Calculated properties

With r2SCAN, we obtain for Y$_{2}$NiGa$_{7}$ [#99] an energy above the convex hull of 47 meV atom⁻¹, a cohesive energy of 3.82 eV atom⁻¹, an electronic DOS g(E$_{F}$) of 0.24 per eV per atom, a bare Sommerfeld coefficient of 5.6 mJ/(mol K²) and a density of 6.63 g/cm³.
Calculations on BaMg2Co [Cmcm] with PBEsol+DMFT yield an electronic specific heat coefficient of 14.360 mJ/(mol K²).
With r2SCAN, we obtain for La$_{3}$PuS$_{4}$ [#12] an energy above the convex hull of 6 meV atom⁻¹, a cohesive energy of 5.72 eV atom⁻¹, an electronic DOS g(E$_{F}$) of 0.58 per eV per atom, a bare Sommerfeld coefficient of 10.96 mJ/(mol K²), a density of 6.59 g/cm³ and a heat of formation with spin-orbit effects included of -2.349 eV atom⁻¹.
Calculations on PbCePuO$_{2}$ [#107] with r2SCAN yield an energy above the convex hull of 1 meV atom⁻¹, a cohesive energy of 5.74 eV atom⁻¹, an electronic DOS g(E$_{F}$) of 0.92 per eV per atom, a bare Sommerfeld coefficient of 10.80 mJ/(mol K²), a density of 9.62 g/cm³ and a heat of formation with spin-orbit effects included of -2.624 eV atom⁻¹.